r²SCAN+rVV10 run on film of W2C(010) on Mo2C(010), fit 3 finished: work of separation = 7.58 J/m², d_min (film–substrate) = 2.10 Å, contact potential difference = 0.318 eV
r²SCAN+rVV10 run on film of hexagonal MoTe2(0001) on V2MoO8(010) finished: work of separation = 0.40 J/m², d_min (film–substrate) = 3.16 Å, interfacial dipole = -1.87 eV
r²SCAN+rVV10 run on film of YP(100) on AuI(001) (remark: this method failed a lab check: work of separation) finished: work of separation = 0.32 J/m²
r²SCAN+rVV10 run on film of MgGeAs2(100) on Sr3Sn2O7(100) finished: work of separation = 1.09 J/m², d_min (film–substrate) = 1.85 Å, interfacial dipole = 2.31 eV
r²SCAN+rVV10 run on film of SiC(110) [F-43m] on RbHoO2(10-14), fit 2 finished: work of separation = 1.42 J/m², d_min (film–substrate) = 1.67 Å, interfacial dipole = 3.40 eV
r²SCAN+rVV10 run on film of Sb2TeSe2(0001) on B(01-12) finished: work of separation = 2.25 J/m², d_min (film–substrate) = 2.24 Å
r²SCAN+rVV10 run on film of P(010) on LuNbO4(110) finished: work of separation = 0.52 J/m², d_min (film–substrate) = 2.74 Å, interfacial dipole = 0.03 eV
r²SCAN+rVV10 run on film of Mo(111) on Ti3Al(0001) finished: work of separation = 4.40 J/m², d_min (film–substrate) = 2.43 Å, contact potential difference = -0.36 eV
r²SCAN+rVV10 run on film of MgF2(100) on Mg3NF3(100) finished: work of separation = 0.85 J/m², d_min (film–substrate) = 1.95 Å, interfacial dipole = 1.92 eV
r²SCAN+rVV10 run on film of SrF2(110) on tetragonal PbTiO3(100) finished: work of separation = 1.38 J/m², d_min (film–substrate) = 1.98 Å, interfacial dipole = -0.76 eV
r²SCAN+rVV10 run on Ag(111) on MgF2(101) (remark: this method failed a lab check: a work of adhesion's change between two substrates) finished: work of separation = 0.440 J/m², adhesion energy Wad (capped at twice the metal's surface energy) = 0.438 J/m², angle of contact = 130 deg
r²SCAN+rVV10 run on film of Ta2C(0001) on Cu(111) finished: work of separation = 4.50 J/m², d_min (film–substrate) = 2.50 Å, contact potential difference = 0.13 eV